compound; symmetry; theory; result
MoRu; P4/mmm, no. 123; r²SCAN; "unit cell volume 29.12 Å³; number of formula units Z 1"
spinel cadmium gallium oxide; -; SevenNet-l3i5 (machine-learned potential); volume of the unit cell (Z = 8) 669.0 Å³
strontium dioxide (SrO2); Immm, no. 71; HISS; cell volume V (Z = 2) 90.16 Å³
WIrNi2; I4/mmm, no. 139; r²SCAN; unit cell volume (8 atoms) 101.6 Å³
Pd4Ag5; C2/m, no. 12; EAM (force field); "cell volume V 284.7 Å³; number of atoms in the cell 18"
AgCoCl3; Cmc2_1, no. 36; r2SCAN+D3(BJ); cell volume V (Z = 4) 468.0 Å³
CuAlOSe; P4/nmm, no. 129; rev-vdW-DF2; "cell volume (8 atoms) 110.1 Å³; volume per atom 13.76 Å³"
In5N2PAs2; Imm2, no. 44; PET-MAD-S 1.6 (machine-learned potential); "unit cell volume 438.5 Å³; number of atoms in the cell 20"
Hf2ZrRuN4; Pmmm, no. 47; r²SCAN; volume of the unit cell (8 atoms) 90.20 Å³
CuMgBeAlS4; I-4, no. 82; r²SCAN; "conventional cell volume 292.2 Å³; number of formula units Z 2"
CdZn3S2Te2; R3m, no. 160; GGA-PBEsol; volume of the unit cell (hexagonal axes, 24 atoms) 593.2 Å³
Pa2U2C3; C2/m, no. 12; r²SCAN; "cell volume V 242.5 Å³; number of formula units Z 2; volume per atom 17.32 Å³"